Calculated properties

Q: What does DFT (r2SCAN) give for Cs$_4$P$_2$Se$_9$ (space group C2/c, #15)?
A: The ρ$_{calc}$ is 3.95 g cm⁻³, the energy above the convex hull of competing phases is -6 meV/atom and the cohesive energy (E$_{coh}$) is 2.99 eV atom⁻¹.